DFT results

crystal, space group, method, remark, result
GaLuMgO₄, R3m, r2SCAN meta-GGA, -, crystallographic density Dx 6.63 g/cm^3; decomposition energy (negative if stable) 40 meV per atom; cohesive energy (E_coh) 5.85 eV/atom
Cd₂Ti, C2/m, r2SCAN+rVV10, -, crystallographic density Dx 7.73 g/cm^3; decomposition energy (negative if stable) 128 meV per atom; cohesive energy (E_coh) 2.47 eV/atom; D(EF) 0.60 per eV per atom
non-crystalline Ge₈Sb₂₀Se₅₇Te₁₅, -, r2SCAN+rVV10, a learned potential made the glass, dens. 4.977 g/cm^3; Young's modulus 17.0 GPa; mean coordination 2.43; average bond distance 2.575 angstrom; energy of formation -0.115 eV/atom
Bi2BeS4, P21/c, r2SCAN meta-GGA, -, crystallographic density Dx 5.42 g/cm^3; decomposition energy (negative if stable) 126 meV per atom; cohesive energy (E_coh) 3.41 eV/atom
Sm₂Te, R-3m, HSE06 hybrid DFT, -, crystallographic density Dx 7.03 g/cm^3
"non-crystalline SiO₂-B₂O₃-Al₂O₃-SrO (19.2 mol% B₂O₃, 10.3 mol% SrO and 9 mol% Al₂O₃, balance SiO₂)", -, r2SCAN+rVV10, a learned potential made the glass, dens. 2.448 g/cm^3; Young's modulus 57.221 GPa; average cation coordination 3.934; average bond distance 1.722 angstrom; energy of formation -2.890 eV/atom
non-crystalline Se₇Si₂₈Te₆₅, -, r2SCAN+rVV10, a learned potential made the glass, dens. 4.457 g/cm^3; Young's modulus 15.138 GPa; mean coordination 2.580; average bond distance 2.545 angstrom; energy of formation -0.014 eV/atom
BeF₆Sn, R-3, r2SCAN meta-GGA, -, crystallographic density Dx 4.57 g/cm^3; decomposition energy (negative if stable) 45 meV per atom; cohesive energy (E_coh) 4.45 eV/atom